Computed values

r2SCAN+D4 predicts that γ-copper(I) bromide (F-43m) has a unit cell volume (Z = 4) of 178.2 Å³ and a volume per atom of 22.27 Å³.

DFT-r2SCAN predicts that AgPd2S3 (P-3m1) has a cell volume V (12 atoms) of 221.0 Å³.

PET-OMat-S (machine-learned potential) predicts that GaAlBAs3 (P3m1) has a cell volume V of 122.3 Å³ and a number of formula units Z of 1.

DFT-r2SCAN predicts that BaAuAs (P-6m2) has a unit cell volume of 82.79 Å³ and a number of atoms in the cell of 3.

DFT-PBEsol predicts that titanium dibromide (P-3m1) (remark: it relaxed far from the starting structure) has a volume of the conventional unit cell (3 atoms) of 70.20 Å³ and a volume per atom of 23.40 Å³.

PBE+D4 gives La2SSe2 (P-6m2) a unit-cell volume (5 atoms) of 172.1 Å³ and a volume per atom of 34.43 Å³.

DFT-PBEsol predicts that CrC (P63/mmc) has a cell volume V of 32.51 Å³ and a number of atoms in the cell of 4.

MS1 predicts that barium sulfide (R3m) has a volume of the conventional unit cell (hexagonal axes) of 399.1 Å³, a number of formula units Z of 6 and a volume per atom of 33.26 Å³.

DFT-PBE gives AuAsO3 (C2/c) a volume of the conventional unit cell of 862.8 Å³ and a number of atoms in the cell of 40.

DFT-HSE06 predicts that CASN (Cc) has a cell volume V of 279.8 Å³, a number of atoms in the cell of 24 and a volume per atom of 11.66 Å³.

optB88-vdW predicts that La2CoLiC (P4/mmm) has a cell volume of 105.2 Å³ and a number of formula units Z of 1.

DFT-r2SCAN predicts that Ti4NbN5 (I4/m) has a cell volume of 195.0 Å³ and a number of atoms in the cell of 20.

BEEF-vdW predicts that cobalt monosilicide (C2/m) has a cell volume of 189.9 Å³ and a number of atoms in the cell of 16.

optB86b-vdW gives tetragonal BaNi2As2 (I4/mmm) a conventional cell volume of 197.8 Å³ and a number of formula units Z of 2.

vdW-DF predicts that SrLaCdIn (F-43m) has a unit cell volume of 535.6 Å³, a number of atoms in the cell of 16 and a volume per atom of 33.48 Å³.

DFT-r2SCAN gives MgHg3 (Pm-3m) a volume of the unit cell (4 atoms) of 89.81 Å³.

DFT-PBEsol predicts that orthorhombic tridymite (SiO2) (C2221) has a unit cell volume (Z = 8) of 333.9 Å³ and a volume per atom of 13.91 Å³.

DFT (LDA) predicts that Hg4Se3S (P-43m) has a volume of the conventional unit cell (8 atoms) of 218.1 Å³.

PET-OMAD-S (machine-learned potential) gives AgCu2Sn (F-43m) a unit cell volume of 247.8 Å³ and a number of formula units Z of 4.

HSE06+D3 gives GaAlS2 (P-6m2) a unit cell volume of 176.2 Å³ and a number of formula units Z of 2.

DFT-r2SCAN predicts that Nb2PdSn2 (Pma2) has a cell volume of 1564 Å³ and a number of formula units Z of 16.

DFT-PBE predicts that GeSi4C5 (R3m) has a unit cell volume (hexagonal axes) of 325.0 Å³ and a number of formula units Z of 3.

DFT-r2SCAN gives CaMg14Co (P-6m2) a volume of the unit cell (Z = 1) of 363.0 Å³ and a volume per atom of 22.69 Å³.

DFT-r2SCAN predicts that Y3Mn2Co7 (R-3m) has a volume of the conventional unit cell (hexagonal axes, Z = 3) of 545.8 Å³.